DFT results

RuV (space group P4/mmm, no. 123); DFT (PBEsol); volume of the unit cell 26.23 Å³; number of atoms in the cell 2
MoS2Se2W (space group Pm, no. 6); PBE+D3(BJ); volume of the unit cell 221.5 Å³; number of formula units Z 2
AlSiYZn2 (space group Imm2, no. 44); DFT-LDA; volume of the unit cell 165.6 Å³; number of atoms in the cell 10; volume per atom 16.56 Å³
ε-indium monoselenide (space group P-6m2, no. 187); PBE+D3(BJ); volume of the unit cell 232.2 Å³; number of atoms in the cell 8; volume per atom 29.03 Å³
CoPdGe2 (space group P21); DFT (PBEsol); volume of the unit cell (8 atoms) 110.6 Å³
TlGaBi2 (space group P4/mmm); PET-MAD-S 1.6 (machine-learned potential); volume of the unit cell 117.8 Å³; number of atoms in the cell 4
Cs2PdS2 (space group Immm, no. 71); SevenNet-0 (machine-learned potential); volume of the unit cell (Z = 2) 303.6 Å³; volume per atom 30.36 Å³
Co3Zn (space group R-3m, no. 166); DFT (PBEsol); volume of the unit cell (hexagonal axes) 131.6 Å³; number of atoms in the cell 12
CaIO6Pd (space group P-31c, no. 163); r2SCAN meta-GGA; volume of the unit cell (18 atoms) 237.4 Å³; volume per atom 13.19 Å³
CGe2Si3 (space group Cm, no. 8); PET-MAD-S 1.6 (machine-learned potential); volume of the unit cell 409.6 Å³; number of atoms in the cell 24; volume per atom 17.07 Å³
AlB2-type LuB2 (space group P6/mmm); SevenNet-0 (machine-learned potential); volume of the unit cell (Z = 1) 33.88 Å³
rubidium tribromide (space group P6222, no. 180); r2SCAN meta-GGA; volume of the unit cell (Z = 3) 466.0 Å³
K2LaAcTe4 (space group P2/m); r2SCAN+rVV10; volume of the unit cell 316.6 Å³; number of formula units Z 1; volume per atom 39.57 Å³
α-dysprosium(III) sulfide; DFT (PBE); volume of the unit cell 432.2 Å³; number of formula units Z 4
HfTeHI (space group R3m); r2SCAN+D3(BJ); volume of the unit cell (hexagonal axes, Z = 3) 271.8 Å³
CaAu2Te2 (space group I41/amd); r2SCAN+rVV10; volume of the unit cell 577.0 Å³; number of atoms in the cell 20; volume per atom 28.85 Å³